Computed values

compound & space group & theory & result \\
\hline
PdSeS & P3m1 & r2SCAN+rVV10 & intraband plasma frequency 3.58 eV; rms band velocity at the Fermi level 5.08 ×10⁵ m/s; λ × ρ0 20.4 ×10⁻¹⁶ Ω m²; min. plasma freq. 3.42 eV; largest principal value of ωp 3.66 eV; ρλ along the most favorable axis 20.1 ×10⁻¹⁶ Ω m² \\
Ti4WBi2 & I4/mcm & r²SCAN & intraband plasma frequency 1.30 eV; rms band velocity at the Fermi level 2.01 ×10⁵ m/s; λ × ρ0 64.1 ×10⁻¹⁶ Ω m²; min. plasma freq. 1.12 eV; largest principal value of ωp 1.60 eV; ρλ along the most favorable axis 45.0 ×10⁻¹⁶ Ω m² \\
BaLaZn2 & P4/mmm & r²SCAN & intraband plasma frequency 4.04 eV; rms band velocity at the Fermi level 5.58 ×10⁵ m/s; λ × ρ0 17.5 ×10⁻¹⁶ Ω m²; min. plasma freq. 3.20 eV; largest principal value of ωp 4.40 eV; ρλ along the most favorable axis 15.0 ×10⁻¹⁶ Ω m² \\
K4Pu3HfTe8 & R-3m & r2SCAN+rVV10 & intraband plasma frequency 0.35 eV; rms band velocity at the Fermi level 0.55 ×10⁵ m/s; λ × ρ0 261 ×10⁻¹⁶ Ω m²; min. plasma freq. 0.16 eV; largest principal value of ωp 0.41 eV; ρλ along the most favorable axis 186 ×10⁻¹⁶ Ω m² \\
Ti3AuO & Cmcm & r²SCAN & intraband plasma frequency 2.51 eV; rms band velocity at the Fermi level 2.34 ×10⁵ m/s; λ × ρ0 19.3 ×10⁻¹⁶ Ω m²; min. plasma freq. 1.67 eV; largest principal value of ωp 3.37 eV; ρλ along the most favorable axis 11.0 ×10⁻¹⁶ Ω m² \\
Sc4Mg3 & I4/mmm & r²SCAN & intraband plasma frequency 3.04 eV; rms band velocity at the Fermi level 4.08 ×10⁵ m/s; λ × ρ0 24.6 ×10⁻¹⁶ Ω m²; min. plasma freq. 0.60 eV; largest principal value of ωp 3.70 eV; ρλ along the most favorable axis 16.7 ×10⁻¹⁶ Ω m² \\
Sr8NiAu2 & C2/m & r²SCAN & intraband plasma frequency 2.05 eV; rms band velocity at the Fermi level 3.16 ×10⁵ m/s; λ × ρ0 39.9 ×10⁻¹⁶ Ω m²; min. plasma freq. 1.72 eV; largest principal value of ωp 2.35 eV; ρλ along the most favorable axis 31.6 ×10⁻¹⁶ Ω m² \\
Sr3Pd3In8 & C2/m & r²SCAN & intraband plasma frequency 3.44 eV; rms band velocity at the Fermi level 5.29 ×10⁵ m/s; λ × ρ0 23.6 ×10⁻¹⁶ Ω m²; min. plasma freq. 2.55 eV; largest principal value of ωp 4.23 eV; ρλ along the most favorable axis 16.3 ×10⁻¹⁶ Ω m² \\
YMg4Rh5 & P4/mmm & r²SCAN & intraband plasma frequency 5.73 eV; rms band velocity at the Fermi level 6.74 ×10⁵ m/s; λ × ρ0 10.6 ×10⁻¹⁶ Ω m²; min. plasma freq. 4.66 eV; largest principal value of ωp 6.19 eV; ρλ along the most favorable axis 9.01 ×10⁻¹⁶ Ω m² \\
Sr7Pt3 & Pnma & r²SCAN & intraband plasma frequency 1.57 eV; rms band velocity at the Fermi level 2.62 ×10⁵ m/s; λ × ρ0 56.6 ×10⁻¹⁶ Ω m²; min. plasma freq. 1.43 eV; largest principal value of ωp 1.78 eV; ρλ along the most favorable axis 45.6 ×10⁻¹⁶ Ω m² \\
RuIrGaSi & F-43m & r²SCAN & intraband plasma frequency 4.34 eV; rms band velocity at the Fermi level 8.66 ×10⁵ m/s; λ × ρ0 25.3 ×10⁻¹⁶ Ω m² \\
Ca3ZnSi2 & Pnma & r²SCAN & intraband plasma frequency 1.61 eV; rms band velocity at the Fermi level 2.87 ×10⁵ m/s; λ × ρ0 63.1 ×10⁻¹⁶ Ω m²; min. plasma freq. 0.67 eV; largest principal value of ωp 2.61 eV; ρλ along the most favorable axis 27.2 ×10⁻¹⁶ Ω m² \\
Fe4Ir5Zn & P4/mmm & r²SCAN & intraband plasma frequency 3.33 eV; rms band velocity at the Fermi level 4.76 ×10⁵ m/s; λ × ρ0 21.8 ×10⁻¹⁶ Ω m²; min. plasma freq. 2.96 eV; largest principal value of ωp 3.50 eV; ρλ along the most favorable axis 20.5 ×10⁻¹⁶ Ω m² \\
Am6HfO12 & R-3 & r²SCAN & intraband plasma frequency 0.67 eV; rms band velocity at the Fermi level 0.68 ×10⁵ m/s; λ × ρ0 80.2 ×10⁻¹⁶ Ω m²; min. plasma freq. 0.62 eV; largest principal value of ωp 0.69 eV; ρλ along the most favorable axis 75.6 ×10⁻¹⁶ Ω m² \\
Y2Ni4Ga3Si & P-4m2 & r²SCAN & intraband plasma frequency 4.53 eV; rms band velocity at the Fermi level 4.96 ×10⁵ m/s; λ × ρ0 12.4 ×10⁻¹⁶ Ω m²; min. plasma freq. 3.62 eV; largest principal value of ωp 4.92 eV; ρλ along the most favorable axis 10.3 ×10⁻¹⁶ Ω m² \\
La5ZnIn4 & P4/mmm & r²SCAN & intraband plasma frequency 3.05 eV; rms band velocity at the Fermi level 4.31 ×10⁵ m/s; λ × ρ0 29.6 ×10⁻¹⁶ Ω m²; min. plasma freq. 2.85 eV; largest principal value of ωp 3.15 eV; ρλ along the most favorable axis 27.8 ×10⁻¹⁶ Ω m² \\
Ti2RuPd & P4/mmm & r²SCAN & intraband plasma frequency 4.92 eV; rms band velocity at the Fermi level 3.79 ×10⁵ m/s; λ × ρ0 8.24 ×10⁻¹⁶ Ω m²; min. plasma freq. 4.74 eV; largest principal value of ωp 5.25 eV; ρλ along the most favorable axis 7.33 ×10⁻¹⁶ Ω m² \\
La3Ir2Ga4 & C2/m & r²SCAN & intraband plasma frequency 3.34 eV; rms band velocity at the Fermi level 3.99 ×10⁵ m/s; λ × ρ0 19.2 ×10⁻¹⁶ Ω m²; min. plasma freq. 2.54 eV; largest principal value of ωp 4.20 eV; ρλ along the most favorable axis 12.5 ×10⁻¹⁶ Ω m² \\
Y5Ni19 & R-3m & r²SCAN & intraband plasma frequency 2.89 eV; rms band velocity at the Fermi level 2.53 ×10⁵ m/s; λ × ρ0 16.3 ×10⁻¹⁶ Ω m²; min. plasma freq. 2.35 eV; largest principal value of ωp 3.13 eV; ρλ along the most favorable axis 14.4 ×10⁻¹⁶ Ω m² \\
Np3(SH)S5 & Cmc21 & r²SCAN & intraband plasma frequency 0.80 eV; rms band velocity at the Fermi level 1.11 ×10⁵ m/s; λ × ρ0 92.2 ×10⁻¹⁶ Ω m²; min. plasma freq. 0.17 eV; largest principal value of ωp 1.08 eV; ρλ along the most favorable axis 46.6 ×10⁻¹⁶ Ω m² \\
Ca4Ag2Ga & R-3m & r²SCAN & intraband plasma frequency 2.86 eV; rms band velocity at the Fermi level 3.73 ×10⁵ m/s; λ × ρ0 25.3 ×10⁻¹⁶ Ω m²; min. plasma freq. 2.80 eV; largest principal value of ωp 2.98 eV; ρλ along the most favorable axis 22.6 ×10⁻¹⁶ Ω m² \\
Y2ScS3 & P-3m1 & r²SCAN & intraband plasma frequency 6.11 eV; rms band velocity at the Fermi level 7.73 ×10⁵ m/s; λ × ρ0 10.8 ×10⁻¹⁶ Ω m²; min. plasma freq. 6.01 eV; largest principal value of ωp 6.31 eV; ρλ along the most favorable axis 10.5 ×10⁻¹⁶ Ω m² \\
Tl2PbNi2O6 & C2/m & r2SCAN+U & intraband plasma frequency 2.08 eV; rms band velocity at the Fermi level 2.89 ×10⁵ m/s; λ × ρ0 36.8 ×10⁻¹⁶ Ω m²; min. plasma freq. 1.47 eV; largest principal value of ωp 2.81 eV; ρλ along the most favorable axis 21.8 ×10⁻¹⁶ Ω m² \\
Ba2Au3GaGe4 & P-4m2 & r²SCAN & intraband plasma frequency 3.68 eV; rms band velocity at the Fermi level 5.61 ×10⁵ m/s; λ × ρ0 22.1 ×10⁻¹⁶ Ω m²; min. plasma freq. 2.18 eV; largest principal value of ωp 4.24 eV; ρλ along the most favorable axis 17.2 ×10⁻¹⁶ Ω m² \\
ZrCuAgIn & F-43m & r²SCAN & intraband plasma frequency 5.01 eV; rms band velocity at the Fermi level 7.09 ×10⁵ m/s; λ × ρ0 13.9 ×10⁻¹⁶ Ω m² \\
Ag6Au2Ga & C2/m & r²SCAN & intraband plasma frequency 7.05 eV; rms band velocity at the Fermi level 11.4 ×10⁵ m/s; λ × ρ0 11.8 ×10⁻¹⁶ Ω m²; min. plasma freq. 6.71 eV; largest principal value of ωp 7.37 eV; ρλ along the most favorable axis 10.1 ×10⁻¹⁶ Ω m² \\
TiZnSn & Amm2 & r²SCAN & intraband plasma frequency 3.16 eV; rms band velocity at the Fermi level 3.83 ×10⁵ m/s; λ × ρ0 19.9 ×10⁻¹⁶ Ω m²; min. plasma freq. 2.56 eV; largest principal value of ωp 3.54 eV; ρλ along the most favorable axis 16.9 ×10⁻¹⁶ Ω m² \\
AlBC & P-6m2 & r²SCAN & intraband plasma frequency 3.42 eV; rms band velocity at the Fermi level 6.18 ×10⁵ m/s; λ × ρ0 29.2 ×10⁻¹⁶ Ω m²; min. plasma freq. 3.30 eV; largest principal value of ωp 3.49 eV; ρλ along the most favorable axis 24.1 ×10⁻¹⁶ Ω m² \\
Ta2V2C3 & C2/m & r²SCAN & intraband plasma frequency 4.19 eV; rms band velocity at the Fermi level 3.90 ×10⁵ m/s; λ × ρ0 11.8 ×10⁻¹⁶ Ω m²; min. plasma freq. 3.67 eV; largest principal value of ωp 4.44 eV; ρλ along the most favorable axis 10.6 ×10⁻¹⁶ Ω m² \\
La2IrSn3 & Cm & r²SCAN & intraband plasma frequency 2.55 eV; rms band velocity at the Fermi level 3.00 ×10⁵ m/s; λ × ρ0 24.7 ×10⁻¹⁶ Ω m²; min. plasma freq. 2.36 eV; largest principal value of ωp 2.83 eV; ρλ along the most favorable axis 21.5 ×10⁻¹⁶ Ω m² \\
ErTl & Pm-3m & r²SCAN & intraband plasma frequency 4.87 eV; rms band velocity at the Fermi level 5.73 ×10⁵ m/s; λ × ρ0 15.6 ×10⁻¹⁶ Ω m² \\
SrAgAu2Ga & I-4m2 & r²SCAN & intraband plasma frequency 5.18 eV; rms band velocity at the Fermi level 8.52 ×10⁵ m/s; λ × ρ0 16.0 ×10⁻¹⁶ Ω m²; min. plasma freq. 4.45 eV; largest principal value of ωp 5.50 eV; ρλ along the most favorable axis 14.0 ×10⁻¹⁶ Ω m² \\